When orthorhombic Nd4O4Se3 [Amm2, #38] is calculated with DFT (r2SCAN), the elastic tensor component C44 is 48.5 GPa, the elastic tensor component C55 is 8.8 GPa and the elastic tensor component C66 is 51.7 GPa.
When monoclinic C5H11NNiO7S [P21, #4] is calculated with r²SCAN+rVV10, the elastic tensor component C44 is 20.2 GPa, the elastic tensor component C55 is 5.9 GPa, the elastic tensor component C66 is 11.9 GPa, the elastic tensor component C15 is -2.1 GPa, the elastic tensor component C25 is -0.9 GPa and the elastic tensor component C35 is -2.3 GPa.
When tetragonal BiNd2O2 [I4/mmm, #139] is calculated with DFT (r2SCAN), the elastic tensor component C11 is 128 GPa, the elastic tensor component C12 is 61.1 GPa, the elastic tensor component C13 is 36.8 GPa, the elastic tensor component C33 is 106 GPa, the elastic tensor component C44 is 23.8 GPa and the elastic tensor component C66 is 50.9 GPa.
When orthorhombic In4Au2YCa [Amm2, #38] is calculated with DFT (r2SCAN), the elastic tensor component C11 is 103 GPa, the elastic tensor component C12 is 72.2 GPa, the elastic tensor component C13 is 41.6 GPa, the elastic tensor component C22 is 131 GPa, the elastic tensor component C23 is 42.2 GPa and the elastic tensor component C33 is 136 GPa.